Computed values

compound; symmetry; system; functional; remark; result
Au6MgPd; I4/mmm, no. 139; -0.8% biaxial strain parallel to (001); r2SCAN meta-GGA; -; "reflectance at 589 nm 63.54 %; refractive index at 589 nm 1.604; extinction coefficient at 589 nm 3.288; refractive index at 193 nm 1.388; extinction coefficient at 193 nm 1.513"
Al2Nb3; P4/mbm, no. 127; under an applied pressure of 10 GPa; LAK; -; "reflectance at 589 nm 49.30 %; refractive index at 589 nm 3.502; extinction coefficient at 589 nm 2.713; refractive index at 193 nm 1.360; extinction coefficient at 193 nm 2.084"
FeHf2NiO6; R3, no. 146; -; r2SCAN meta-GGA; doubtful: the run may have ended in a false, metastable or unconverged electronic or spin state; "reflectance at 589 nm 13.77 %; refractive index at 589 nm 2.176; extinction coefficient at 589 nm 0.084; refractive index at 193 nm 2.307"